Simulation summary

Task: estimate the r2SCAN result for orthorhombic Co₅Au₃ (space group Cmmm).
Answer: cell volume V 219.0 Å³ and number of atoms in the cell 16

Task: estimate the PET-OMat-S (machine-learned potential) result for trigonal CuNiSb₂ (space group P3̄m1).
Answer: cell volume V (4 atoms) 74.91 Å³

Q: What does r2SCAN give for ErPd2Sn (space group Fm-3m)?
A: The cell volume V (Z = 4) is 300.6 Å³.

Task: estimate the r2SCAN result for MoNi2Cu (space group I4/mmm).
Answer: cell volume V 95.37 Å³ and number of atoms in the cell 8